Computed values

Crystal & Space group & Method & Result \\
\hline
scandium zirconium carbide ScZr$_2$C$_3$ & I4/mmm & PET-OMAD-S (machine-learned potential) & conventional cell volume 151.5 Å³; number of formula units Z 2 \\
CoSCl & P6$_3$mc & r2SCAN+rVV10 & cell volume (6 atoms) 103.7 Å³ \\